Simulation summary

When MnBi (manganese bismuthide) (P6₃/mmc, #194) is calculated with MACE-MPA-0 (machine-learned potential), the unit-cell volume (4 atoms) is 90.57 Å³ and the volume per atom is 22.64 Å³.

When InAlSb2 (R3m) is calculated with PET-OMat-S (machine-learned potential), the cell volume (hexagonal axes) is 399.0 Å³ and the number of formula units Z is 3.

We ran vdW-DF3-opt1 on ZrWS₄ (zirconium tungsten sulfide) (Cm, #8) and found that its volume of the conventional unit cell is 231.7 Å³ and its number of atoms in the cell is 12.

We ran SevenNet-l3i5 (machine-learned potential) on wurtzite GaSb (P63mc) and found that its unit-cell volume (4 atoms) is 119.1 Å³.